Ca3Al3NbSi2O14 (space group P321), interstitial H / r2SCAN with HSE06 band edges / no. of unpaired electrons for defect charge +1 0.00 / no. of unpaired electrons for defect charge 0 1 / no. of unpaired electrons for defect charge -1 0.00
CaMg3GeN4 (space group Cm, no. 8), vacant germanium site / r2SCAN with HSE06 band edges / no. of unpaired electrons for defect charge +2 0.00 / no. of unpaired electrons for defect charge 0 0.00 / no. of unpaired electrons for defect charge -3 1 / no. of unpaired electrons for defect charge -4 0.00
Na3Tm2InSe6 (space group C2/m, no. 12), indium-site magnesium / r2SCAN+rVV10 with HSE06 band edges (remark: further charges may be stable) / no. of unpaired electrons for defect charge 0 1 / no. of unpaired electrons for defect charge -1 0.00
ordered AgIn0.5Ga0.5S2 (space group I-4, no. 82), sulfur-site nitrogen / r2SCAN with HSE06 band edges / no. of unpaired electrons for defect charge 0 1 / no. of unpaired electrons for defect charge -1 0.00
Ba2TeSe2 (space group I4/mmm, no. 139), selenium-site oxygen / r2SCAN+rVV10 with HSE06 band edges (remark: further charges may be stable) / no. of unpaired electrons for defect charge +1 1 / no. of unpaired electrons for defect charge 0 0.00
K2AgAs3Se6 (space group P2_1/c, no. 14), selenium-site nitrogen, 4e site (0.22, 0.09, 0.92) / r2SCAN+rVV10 with HSE06 band edges / no. of unpaired electrons for defect charge 0 1 / no. of unpaired electrons for defect charge -1 0.00
ordered Mg0.125Zn0.875O (space group P3m1, no. 156), magnesium-site lithium / r2SCAN with HSE06 band edges (remark: further charges may be stable) / no. of unpaired electrons for defect charge 0 1 / no. of unpaired electrons for defect charge -1 0.00
K2HfH6 (space group P-62m), Co on Hf's site / r2SCAN with HSE06 band edges (remark: further charges may be stable) / no. of unpaired electrons for defect charge +3 0.00 / no. of unpaired electrons for defect charge +2 1 / no. of unpaired electrons for defect charge +1 0.00 / no. of unpaired electrons for defect charge 0 1 / no. of unpaired electrons for defect charge -1 0.00 / no. of unpaired electrons for defect charge -2 1
24R-silicon carbide, vacant silicon site, crystallographic site 3a located at 0, 0, 0.71 / r2SCAN with HSE06 band edges / no. of unpaired electrons for defect charge +2 0.00 / no. of unpaired electrons for defect charge +1 1 / no. of unpaired electrons for defect charge -1 3 / no. of unpaired electrons for defect charge -2 2
La3InO6 (space group Cmc21), Sn on In's site / r2SCAN with HSE06 band edges / no. of unpaired electrons for defect charge +1 0.00 / no. of unpaired electrons for defect charge 0 1 / no. of unpaired electrons for defect charge -1 0.00
alpha-silicon nitride (space group P31c, no. 159), nitrogen-site arsenic, 6c site (0.0, 0.69, 0.04) / r2SCAN with HSE06 band edges (remark: further charges may be stable) / no. of unpaired electrons for defect charge -4 0.00
BaMgO2 (space group Cmcm, no. 63), barium-site potassium / r2SCAN with HSE06 band edges (remark: further charges may be stable) / no. of unpaired electrons for defect charge 0 1 / no. of unpaired electrons for defect charge -1 0.00
BaSi7N10 (space group Pc, no. 7), silicon self-interstitial / r2SCAN with HSE06 band edges (remark: further charges may be stable) / no. of unpaired electrons for defect charge +2 0.00 / no. of unpaired electrons for defect charge +1 1 / no. of unpaired electrons for defect charge 0 0.00 / no. of unpaired electrons for defect charge -2 0.00 / no. of unpaired electrons for defect charge -4 0.00
Sr2MgTeO6 (space group C2/m, no. 12), tellurium-site antimony / r2SCAN with HSE06 band edges (remark: further charges may be stable) / no. of unpaired electrons for defect charge 0 1 / no. of unpaired electrons for defect charge -1 0.00
BeGeN2 (space group Pna2_1, no. 33), vacant germanium site / r2SCAN with HSE06 band edges (remark: further charges may be stable) / no. of unpaired electrons for defect charge -3 1 / no. of unpaired electrons for defect charge -4 0.00
Ra2In2O5 (space group Ima2), interstitial O / r2SCAN with HSE06 band edges (remark: further charges may be stable) / no. of unpaired electrons for defect charge -1 1 / no. of unpaired electrons for defect charge -2 0.00
BaPdS2 (space group Cmcm, no. 63), palladium-site cobalt / r2SCAN+rVV10 with HSE06 band edges (remark: further charges may be stable) / no. of unpaired electrons for defect charge +1 2
silicon diselenide (SiSe2) (space group I4/mcm, no. 140), silicon-on-selenium antisite / r2SCAN+rVV10 with HSE06 band edges (remark: further charges may be stable) / no. of unpaired electrons for defect charge 0 0.00 / no. of unpaired electrons for defect charge -1 1
2H-MoS2 (space group P63/mmc), Zr on Mo's site / r2SCAN+rVV10 with HSE06 band edges / no. of unpaired electrons for defect charge 0 0.00 / no. of unpaired electrons for defect charge -1 1 / no. of unpaired electrons for defect charge -2 0.00
strontium gallium tantalate (Sr2GaTaO6) (space group I4/m, no. 87), tantalum-on-gallium antisite / r2SCAN with HSE06 band edges (remark: further charges may be stable) / no. of unpaired electrons for defect charge +2 0.00 / no. of unpaired electrons for defect charge +1 1 / no. of unpaired electrons for defect charge 0 2 / no. of unpaired electrons for defect charge -1 3
half-Heusler YPdSb (space group F-43m, no. 216), antimony-site nitrogen / r2SCAN with HSE06 band edges / no. of unpaired electrons for defect charge 0 0.00 / no. of unpaired electrons for defect charge -1 1
Ca2Zr3O8 (space group C2/m, no. 12), calcium-site cerium / r2SCAN with HSE06 band edges (remark: further charges may be stable) / no. of unpaired electrons for defect charge +2 0.00 / no. of unpaired electrons for defect charge +1 1